Simulation summary

Task: estimate the SCAN result for ZrVCu (Imma) (remark: doubtful: it includes the strain energy of another functional's geometry).
Answer: formation energy per atom -0.03 eV atom⁻¹

Task: estimate the DFT (r2SCAN) result for TaPt12Sn3 (P4/mmm).
Answer: bare plasma frequency ωpl 2.22 eV, rms electron group velocity at EF 3.89 ×10⁵ m/s, ρλ 41.1 ×10⁻¹⁶ Ω m², minimum plasma frequency 1.63 eV, largest principal plasma frequency 2.46 eV and ρλ product along the best axis 33.3 ×10⁻¹⁶ Ω m²

Task: estimate the the relaxation of a second structure type (r²SCAN) result for half-Heusler MgNiBi.
Answer: DFT-calculated bandgap Eg of the ZrBeSi-type polymorph 0.00 eV

Task: estimate the hybrid DFT (HSE06) result for BiInO2 (R-3m).
Answer: computed energy band gap 0.00 eV

Task: estimate the r²SCAN+U and HSE06 result for MgCrF5 (C2/c).
Answer: static relative permittivity 11.4

Task: estimate the MACE-MPA-0 (machine-learned potential) result for TiCr5 (C2/m) (biaxially strained by -0.8% in the (010) plane).
Answer: strain-induced change in total energy 1.359 meV/atom and average in-plane stress (σxx + σyy)/2 (tensile > 0) -2.219 GPa

Q: What does DFT (r2SCAN) give for ZrNbMo (I4mm)?
A: The density of states at the Fermi level is 1.18 per eV per atom.

Task: estimate the r²SCAN + SOC result for free carriers (electrons) in Tm2O2S (P-3m1).
Answer: Seebeck coefficient α for a doping density of 1e+18/cm³ at 600 K -600 μV/K, Seebeck coefficient α for a doping density of 1e+19/cm³ at 600 K -403 μV/K, Seebeck coefficient α for a doping density of 1e+20/cm³ at 600 K -216 μV/K and Seebeck coefficient α for a doping density of 1e+21/cm³ at 600 K -79 μV/K

Q: What does r²SCAN+rVV10 give for CsHo2Ag3Te5 (Cmcm)?
A: The minimum Ag–Te interatomic distance is 2.75 Å, the minimum Ho–Te interatomic distance is 3.05 Å and the minimum Cs–Te interatomic distance is 3.77 Å.

Task: estimate the r²SCAN+rVV10 result for C15H9NO6 (P21/m).
Answer: mean Bader basin volume V_Bader of C 10.0 Å³, mean Bader basin volume V_Bader of H 5.5 Å³, mean Bader basin volume V_Bader of O 16.1 Å³ and mean Bader basin volume V_Bader of N 7.9 Å³

Q: What does Boltzmann transport at a constant relaxation time (r²SCAN's bands fitted to HSE06's, with spin-orbit coupling) give for PbGeO3 (R-3) (temperature: 900, bands: hse06, doping: 21)?
A: The thermoelectric power for 10²¹ holes/cm³ at 900 K assuming a constant relaxation time is 141 μV/K, the conductivity effective mass m*c at 900 K for a hole concentration of 10²¹ cm⁻³ is 1.03 m₀, the complexity factor Nv*K* for p-type doping of 10²¹ carriers/cm³ at 900 K is 2.4, the p-type PF_max (900 K, τ = 10 fs) is 54.4 μW/(cm K²), the maximum p-type power factor along the best axis at 900 K (τ = 10 fs) is 70.0 μW/(cm K²) and the ratio of the maximum p-type power factor along the best axis to the worst-axis power factor at the same carrier concentration and 900 K is 1.5.

Q: What does r²SCAN+rVV10 give for TlH2Br3 (C2/c)?
A: The E above hull is 21 meV/atom, the E_coh is 2.39 eV atom⁻¹, the density is 5.08 g/cm^3 and the DFT+SOC formation energy is -0.446 eV atom⁻¹.

Task: estimate the DFT (r2SCAN) result for Rb2Ti2O5 (C2/m) (temperature: 300).
Answer: maximum directional lattice thermal conductivity at room temperature from the Boltzmann transport equation with r2SCAN 2.55 W/m-K, κL (avg., isotopically pure, 300 K, r2SCAN-BTE) 1.89 W/m-K, four-phonon contribution to the total scattering rate of heat-carrying phonons at room temperature (BTE, r2SCAN) 21.9 %, phonon mean-free-path at a normalised accumulated thermal conductivity of 0.5 at room temperature (Peierls–Boltzmann equation, r²SCAN) 2.4 nm, aa component of the lattice thermal conductivity tensor at room temperature (BTE with r2SCAN force constants) 1.95 W/m-K and κph(300 K) parallel to b from the Peierls–Boltzmann equation at the r²SCAN level 2.55 W/m-K

Task: estimate the AMSET (on r²SCAN's bands) result for SnAsSe (Pnna).
Answer: electron mobility (μe) in the PD 107.0 cm² V⁻¹ s⁻¹ and hole drift mobility in the photodiode 28.5 cm² V⁻¹ s⁻¹

Q: What does DFT (r2SCAN) give for PrPt2B2C (I4/mmm)?
A: The lightness (L*) is 70, the a* (CIELAB colour) is 0.00, the CIELAB b* is 1 and the C* value in CIELAB color space is 1.

Q: What does HSE06 + SOC give for electrons in KSb4F13 (I4/m)?
A: The Seebeck coefficient α for a doping density of 1e+18/cm³ at room temperature is -615 μV/K, the Seebeck coefficient α for a doping density of 1e+19/cm³ at room temperature is -418 μV/K, the Seebeck coefficient α for a doping density of 1e+20/cm³ at room temperature is -228 μV/K and the Seebeck coefficient α for a doping density of 1e+21/cm³ at room temperature is -76 μV/K.